{"formula": "C₁₂H₈F₃N₃O", "sg": "P-1", "xc": "r²SCAN+rVV10", "theoretical lowest direct bandgap [eV]": 2.89}
{"formula": "Pt₂AuAl intermetallic", "sg": "P4/mmm", "xc": "HSE06", "lowest zone-center optical phonon frequency (negative if imaginary) [cm^-1]": 94.51}
{"formula": "LaPdAu intermetallic", "sg": "P-62m", "xc": "r2SCAN", "Vzz(La) [×10²¹ V/m²]": -2.29, "modulus of the lanthanum nuclear quadrupole coupling e²Qq/h [MHz]": 11.4, "highest NQR transition frequency for La [MHz]": 2.44}
{"formula": "Tm", "sg": "Fm-3m", "xc": "HSEsol", "largest local magnetic moment (spin contribution) [μ_B]": 1.026, "lab value": "Tm (phase not stated): ordered moment = 7 μB (for Tm, 4.2 K, 4 up 3 down antiphase structure, neutron diffraction)"}
{"formula": "lithium thorium iodide (Li₂ThI₆)", "sg": "P-31c", "case": "(10-10) surface, slab: large", "xc": "the study of adsorption in HSE06+D4 (starting from r²SCAN+rVV10's structures)", "H₂O adsorption energy (HSE06+D4) [eV]": -0.87}
{"formula": "BaZn3V2O8(OH)2", "sg": "R-3m", "case": "O vacancy, site 18h at 0.16 0.84 0.56", "xc": "r²SCAN with HSE06 band edges", "remark": "further charges may be stable; By its imaginary polar vibration the perfect crystal would distort at 0 K, and these numbers are for the undistorted form", "full width at half maximum of the emission band at 300 K for hole capture at charge +1 [eV]": 0.65}
{"formula": "barium magnesium fluoride (Ba₂MgF₆)", "sg": "P-3m1", "xc": "PBEsol", "heat of formation [eV per atom]": -3.76}
{"formula": "titanium tungsten oxide (Ti₂WO₆)", "sg": "C2/m", "case": "neutral O vacancy defect (v_{O}), Wyckoff 8j, x = 0.17, y = 0.17, z = 0.76, oxygen-rich growth", "xc": "r²SCAN+U", "total magnetic moment change ΔM [μ_B]": 2}
{"formula": "Mo(110) on MgCO3(10−14) (calcite structure)", "xc": "r²SCAN+rVV10", "remark": "this method failed its lab check", "W_sep [J m-2]": 0.75, "Wad (capped at 2γ_metal) [J m-2]": 0.75, "contact angle [deg]": 141}
{"formula": "CrMoSiO6", "sg": "P42nm", "xc": "r²SCAN+U", "average phonon frequency of the Cr atoms [cm^-1]": 324, "average phonon frequency of the Mo atoms [cm^-1]": 266, "average phonon frequency of the Si atoms [cm^-1]": 464, "average phonon frequency of the O atoms [cm^-1]": 523}
{"formula": "scandium indium gallium nitride (ScIn₃GaN₅)", "sg": "Imm2", "case": "Al dopant on an In site (Al_{In}) (site 1 of 3), 1 out of 15", "xc": "r2SCAN", "a-axis length [Å]": 3.427, "lattice parameter b [Å]": 3.430, "unit-cell edge length c [Å]": 24.20, "⟨dNN⟩ (dopant site, 4-fold coordination) [Å]": 1.918, "volume change per atom [%]": -1.618}
{"formula": "Li₂TlAsI₆", "sg": "R-3", "xc": "MS-B86bl", "heat of formation [eV per atom]": -0.69}